Formula & Space group & Method & Result \\
\hline
AuCuO2 & No. 98 & r2SCAN meta-GGA & magnetisation 0.019 T; spin polarisation at Fermi level -31 % \\
CsUCl4 & C2/c & r2SCAN+U & magnetisation 0.17 T \\
WP2O7 & No. 4 & r2SCAN+U & magnetisation 0.17 T \\
ReCs3Cl2F6 & No. 12 & r2SCAN meta-GGA & magnetisation 0.076 T \\
Fe4MnMo & No. 216 & r2SCAN meta-GGA & magnetisation 1.84 T; spin polarisation at Fermi level 3 % \\
Ni5Pt & C2/m & r2SCAN meta-GGA & magnetisation 0.69 T; spin polarisation at Fermi level -67 % \\
Ni10MgSc & No. 47 & r2SCAN meta-GGA & magnetisation 0.35 T; spin polarisation at Fermi level -56 % \\
UCrTl2S4 & No. 10 & r2SCAN meta-GGA & magnetisation 0.36 T; spin polarisation at Fermi level 99 % \\
AmFe2RaO5 & No. 129 & r2SCAN+U & magnetisation 0.093 T \\
Pt6NiBa2P & No. 166 & r2SCAN meta-GGA & magnetisation 0.057 T; spin polarisation at Fermi level -25 % \\
Ga6Fe6Zr & No. 71 & r2SCAN meta-GGA & magnetisation 0.90 T; spin polarisation at Fermi level 42 % \\
USrS3 & No. 62 & r2SCAN meta-GGA & magnetisation 0.19 T \\
Ca2Sr3Ba4 & No. 12 & r2SCAN meta-GGA & magnetisation 0.002 T; spin polarisation at Fermi level 15 % \\
Fe9Hf2Sc & No. 166 & r2SCAN meta-GGA & magnetisation 1.26 T; spin polarisation at Fermi level -28 % \\
RuNiSrP2 & No. 119 & r2SCAN meta-GGA & magnetisation 0.070 T; spin polarisation at Fermi level 32 % \\
PuCrGa2O8 & No. 65 & r2SCAN+U & magnetisation 0.36 T \\
PuK2CsI6 & No. 146 & r2SCAN+rVV10 & magnetisation 0.12 T \\
Rb4O2Br3 & No. 15 & r2SCAN+rVV10 & magnetisation 0.039 T \\
Cu3Ni12V & No. 123 & r2SCAN meta-GGA & magnetisation 0.34 T; spin polarisation at Fermi level -41 % \\
NpAc3Rb4Te8 & No. 166 & r2SCAN+rVV10 & magnetisation 0.069 T \\
CrAlFeO4 & No. 15 & r2SCAN+U & magnetisation 0.16 T \\
IrMn2Ti3 & No. 123 & r2SCAN meta-GGA & magnetisation 0.098 T; spin polarisation at Fermi level -64 % \\
MnCuI4 & No. 82 & r2SCAN+U+rVV10 & magnetisation 0.22 T; spin polarisation at Fermi level 100 % \\
Pu2RbCl5 & No. 140 & r2SCAN+rVV10 & magnetisation 0.66 T; spin polarisation at Fermi level 100 % \\